Computed values

With r2SCAN+rVV10, we obtain for the (101) surface of C28H28Br2Cd2N4O10 (P-1) (ending in O over H) a surface energy of 0.16 J/m2.
Calculations on Pt substituting for Al in tetragonal Al2BiP (I-42d, #122) with r2SCAN+rVV10, against HSE06's band edges yield a defect's acceptor level, above the valence-band top of 1.02 eV and a defect's deepest level, from the nearer band edge of 0.44 eV.
Calculations on monoclinic Li4PtCrO6 (C2, #5) with r2SCAN yield an effective density of valence states at 300 K of 1e+20 per cm³, a distance to the next valence band of its spin of 0.13 eV and a distance to the valence top of the other spin of 0.29 eV.
With r2SCAN, we obtain for RbHf2(PO4)3 (R-3c) a quadrupole coupling size (Hf) of 464 MHz, a highest NQR line (Hf) of 99.4 MHz, a field gradient Vzz (P) of -0.57 ×10²¹ V/m² and a field gradient's asymmetry (P) of 0.83.
Calculations on monoclinic HfZrTiNi3PdAs4 (Pm, #6) with r2SCAN yield a states at the Fermi level per eV per atom of its element (Hf 5d) of 0.25, a states at the Fermi level per eV per atom of its element (Zr 4d) of 0.33, a states at the Fermi level per eV per atom of its element (Ti 3d) of 0.42, a states at the Fermi level per eV per atom of its element (Ni 3d) of 0.18, a states at the Fermi level per eV per atom of its element (Pd 4d) of 0.068 and a states at the Fermi level per eV per atom of its element (As 4s) of 0.005.
Calculations on rhombohedral Ti4Ni3Ga (R-3m, #166) with r2SCAN yield a states at the Fermi level per eV per atom of its element (Ti 3d) of 1.38, a states at the Fermi level per eV per atom of its element (Ni 3d) of 0.66, a states at the Fermi level per eV per atom of its element (Ga 4s) of 0.030 and a states at the Fermi level per eV per atom of its element (Ga 4p) of 0.24.
Calculations on Sr2Mg6Sn3 (P-62m) with r2SCAN yield a mean Bader basin volume (Sr) of 22.5 Å³, a mean Bader basin volume (Mg) of 11.6 Å³ and a mean Bader basin volume (Sn) of 60.2 Å³.
Calculations on hexagonal ErPtAs (P6_3/mmc, #194) with r2SCAN yield a nearest neighbours (Pt–As) of 2.47 Å, a nearest neighbours (Er–Pt) of 2.99 Å and a nearest neighbours (Er–As) of 3.01 Å.
With r2SCAN+rVV10, we obtain for tetragonal RbSn2Cl5 (I4/mcm, #140) (remark: has imaginary modes) a most imaginary phonon frequency of -19 cm-1, a highest phonon frequency of 264 cm-1 and a highest longitudinal phonon frequency at gamma of 264 cm-1.
With PBEsol+DMFT, we obtain for AlB2-type manganese diboride (P6/mmm, #191) (remark: not the ground state) a largest lasting moment of a d shell in the paramagnet of 1.864 μB and a largest instantaneous moment of a d shell of 2.537 μB.
With r2SCAN shifted to the HSE06 gap, we obtain for monoclinic MgMnPa2O8 (C2, #5) a refractive index at 589 nm (at 12° from c) of 2.43, a refractive index at 589 nm (at 3° from b) of 2.43 and a refractive index at 589 nm (at 27° from a) of 2.54.
With SevenNet-l3i5 (machine-learned potential), we obtain for Zr3AlO (Cmcm) (+1% biaxial strain in the (001) plane) a volume of 18.1 Å³/atom.
With r2SCAN, we obtain for monoclinic Zr5Co4 (C2/m, #12) a shear modulus of 22.8 GPa, a Young's modulus of 64.5 GPa, a Poisson ratio of 0.42, a density of 7.48 g/cm³, a hydrostatic bulk modulus of 128 GPa and a universal anisotropy index of 1.6.
Calculations on orthorhombic RhCuAuZn (Pmmm, #47) with r2SCAN yield a reflectance (450 nm) of 49 %, a reflectance (550 nm) of 52 %, a reflectance (633 nm) of 57 % and a reflectance (650 nm) of 57 %.
Calculations on Al substituting for Si in orthorhombic Ba2Ga3Si (Fmmm, #69) (1 in 4) with r2SCAN+SOC yield a density of states within about 0.4 eV of the Fermi level of 0.461 states/eV per atom.
Calculations on monoclinic Na2PmHoSe4 (P2/m, #10) with r2SCAN+rVV10 yield a formation energy of -1.98 eV/atom.
Calculations on MgZn2As2 (P-3m1) (temperature: 300) with r2SCAN yield a lattice thermal conductivity in its best direction at 300 K by the Boltzmann equation in r2SCAN of 2.81 W/(m K), a mean lattice thermal conductivity with one isotope of each element at 300 K by the Boltzmann equation in r2SCAN of 2.48 W/(m K), a share of the heat-carrying phonons' scattering that is by four-phonon collisions at 300 K by the Boltzmann equation in r2SCAN of 10.7 %, a free path beyond which half of the heat is carried at 300 K by the Boltzmann equation in r2SCAN of 12.1 nm, a lattice thermal conductivity along a at 300 K by the Boltzmann equation in r2SCAN of 2.81 W/(m K) and a lattice thermal conductivity along b at 300 K by the Boltzmann equation in r2SCAN of 2.81 W/(m K).
Calculations on the (1 0 0) orthorhombic KGeNO surface (Pca2_1, #29) (11.5 Å film) with LDA yield a calculated band gap of 2.23 eV.
With r2SCAN, we obtain for a neutral Fe-on-Pd antisite defect (next to 4 Fe and 8 Pd) in tetragonal FePd7 (I4/mmm, #139) (32-atom cell, Fe-rich) a formation energy of -0.45 eV.
With r2SCAN, we obtain for tetragonal Ta5W4Pt (P4/mmm, #123) a volume of 16.8 Å³/atom.
Calculations on monoclinic CsRbGeOS2 (C2/m, #12) with r2SCAN+rVV10 shifted to the HSE06 gap yield a refractive index at long wavelengths of 1.83, an electronic permittivity of 3.34, a refractive index at 589 nm of 1.87, a birefringence at long wavelengths of 0.191, a birefringence at 589 nm of 0.220 and a Abbe number of 26.
Calculations on orthorhombic HgPbS (Pmn2_1, #31) with HLE16 yield a mean electronic relative permittivity of 8.669 and a long-wavelength refractive index (mean over directions) of 2.944.
Calculations on cubic Hf4Rh7Ge6 (Im-3m, #229) with r2SCAN yield an interband ε2 (3 eV) of 18 and an interband ε2 (5 eV) of 11.
With HSE06, we obtain for monoclinic Ba4PaRu3O12 (Cm, #8) a calculated least direct gap of 1.68 eV.
With r2SCAN, we obtain for tetragonal SrIn2Ga (P4/nmm, #129) an interband ε2 (0.5 eV) of 32, an interband ε2 (0.75 eV) of 18, an interband ε2 (1 eV) of 18, an interband ε2 (1.25 eV) of 23, an interband ε2 (1.5 eV) of 24 and an interband ε2 (2 eV) of 31.
Calculations on tetragonal Mg5Si3 (P4/ncc, #130) with r2SCAN yield a reflectance (450 nm) of 64 %, a reflectance (550 nm) of 55 %, a reflectance (633 nm) of 56 % and a reflectance (650 nm) of 56 %.
Calculations on Fr4HfTe4 (Fmm2) with PBE0 yield a calculated band gap of 3.51 eV.
With r2SCAN, we obtain for La3Zr2TaN6 (C2/m) an absorption of a small sphere in water (400 to 700 nm) of 33 μm²/μm³ and an absorption of a small sphere in water (700 to 1350 nm) of 6.2 μm²/μm³.
Calculations on the (001) surface of TiBi2 (Fddd) with r2SCAN yield a surface energy of 0.67 J/m2.
Calculations on a statistically disordered mixed crystal of Sc(NixPd1−x)2Sn (x = 0.75) (Fm-3m, #225) with r2SCAN yield a volume of 15.6 Å³/atom.
With r2SCAN, we obtain for FePd2Au2 (I4/mmm) (remark: metallic, and in good metals electrons carry most of the heat) a bulk over shear modulus of 4.10, a longitudinal sound speed of 3.94 km/s, a transverse sound speed of 1.69 km/s, a mean sound speed of 1.91 km/s, a Debye temperature of 227 K and a minimum lattice thermal conductivity of 0.65 W/(m K).
Calculations on Ba3Pd2O7 (I4/mmm) with r2SCAN yield a reflectance (450 nm) of 14 %, a reflectance (550 nm) of 26 %, a reflectance (633 nm) of 30 % and a reflectance (650 nm) of 36 %.